Calculated properties

## K2La2Se3 (R-3m)
r²SCAN+rVV10 results
volume of the unit cell (hexagonal axes, Z = 3): 753.3 Å³

## lithium titanium telluride LiTi3Te6 (No. 164)
r²SCAN+rVV10 results
volume of the unit cell (Z = 1): 258.2 Å³
volume per atom: 25.82 Å³

## cadmium actinium mercury germanide CdAc4HgGe2 (No. 166)
DFT-r2SCAN results
volume of the unit cell (hexagonal axes): 752.8 Å³
number of formula units Z: 3

## KTiPCl (No. 160)
DFT (LDA) results
volume of the unit cell (hexagonal axes, 12 atoms): 249.4 Å³
volume per atom: 20.78 Å³

## Ba2SnSiS6 (C2)
DFT-HSE06 results
volume of the unit cell: 550.3 Å³
number of formula units Z: 2
volume per atom: 27.51 Å³

## Li2AgF3 (P-3m1)
SevenNet-0 (machine-learned potential) results
volume of the unit cell: 63.42 Å³
number of atoms in the cell: 6

## LiNi2 (Imma)
DFT-HSE06 results
volume of the unit cell (Z = 4): 134.1 Å³
volume per atom: 11.18 Å³

## lead mercury chloride Pb2HgCl6 (No. 2)
r²SCAN+rVV10 results
volume of the unit cell (Z = 1): 231.3 Å³

## intermetallic Sr5Al (No. 155)
MACE-MPA-0 (machine-learned potential) results
volume of the unit cell (hexagonal axes): 790.9 Å³
number of formula units Z: 3
volume per atom: 43.94 Å³

## platinum palladium antimonide PtPdSb4 (No. 227)
PET-MAD-S 1.6 (machine-learned potential) results
volume of the unit cell (96 atoms): 2321 Å³

## aluminum boride AlB2 (No. 191)
DFT-HSE06 results
volume of the unit cell (Z = 1): 25.35 Å³

## cesium silver bismuth chloride Cs2AgBiCl6 (No. 87)
DFT-PBEsol results
volume of the unit cell (20 atoms): 607.9 Å³

## LaRu2SiGeN (I4mm)
HISS+SOC results
volume of the unit cell (Z = 2): 196.1 Å³
volume per atom: 16.34 Å³

## Pd (No. 225)
EAM (force field) results
volume of the unit cell (4 atoms): 58.88 Å³
volume per atom: 14.72 Å³

## intermetallic TaFeRh2 (No. 123)
DFT-r2SCAN results
volume of the unit cell: 56.84 Å³
number of formula units Z: 1

## RbNbO3 (P4mm)
DFT-PBE results
volume of the unit cell (5 atoms): 84.97 Å³
volume per atom: 16.99 Å³

## In2Al2P3Sb (No. 160)
DFT-PBEsol results
volume of the unit cell (hexagonal axes): 598.1 Å³
number of formula units Z: 3

## zirconium chromium arsenide ZrCrAs2 (No. 164)
DFT-r2SCAN results
volume of the unit cell (4 atoms): 75.08 Å³
volume per atom: 18.77 Å³

## ZrMn2Cd3 (P4/mmm)
DFT-PBEsol results
volume of the unit cell (Z = 1): 108.1 Å³

## Sc4P3S (No. 65)
DFT-HSE06 results
volume of the unit cell: 293.6 Å³
number of atoms in the cell: 16

## Sr2Mg3Ga2 (C2/m)
DFT-r2SCAN results
volume of the unit cell (Z = 2): 379.7 Å³
volume per atom: 27.12 Å³

## Sc2AsS (No. 166)
MACE-MPA-0 (machine-learned potential) results
volume of the unit cell (hexagonal axes, Z = 3): 230.1 Å³

## intermetallic V2CoPt2 (No. 12)
DFT-r2SCAN results
volume of the unit cell: 137.2 Å³
number of atoms in the cell: 10
volume per atom: 13.72 Å³

## intermetallic BaNi6Ga4 (No. 187)
DFT-r2SCAN results
volume of the unit cell (Z = 1): 160.1 Å³
volume per atom: 14.55 Å³

## MgCN2 (No. 194)
optB88-vdW results
volume of the unit cell (Z = 2): 89.03 Å³

## cesium rubidium plutonium bromide CsRb2PuBr6 (No. 14)
r²SCAN+U results
volume of the unit cell: 847.8 Å³
number of atoms in the cell: 20

## magnesium zinc sulfide MgZnS2 (No. 115)
DFT (LDA) results
volume of the unit cell (4 atoms): 81.98 Å³
volume per atom: 20.50 Å³

## uranium vanadium oxide UVO5 (No. 28)
r²SCAN+rVV10 results
volume of the unit cell: 182.8 Å³
number of formula units Z: 2

## zirconium niobium vanadium germanide ZrNbV2Ge2 (No. 99)
DFT-PBEsol results
volume of the unit cell (Z = 1): 94.17 Å³
volume per atom: 15.69 Å³

## AuCu3-type YPt3
DFT (LDA) results
volume of the unit cell: 65.56 Å³
number of atoms in the cell: 4
volume per atom: 16.39 Å³

## Hf2(CN2)N2 (P-3m1)
DFT-r2SCAN results
volume of the unit cell: 86.03 Å³
number of atoms in the cell: 7
volume per atom: 12.29 Å³

## scandium sulfide Sc2S3 (No. 60)
DFT-r2SCAN results
volume of the unit cell (Z = 4): 411.0 Å³
volume per atom: 20.55 Å³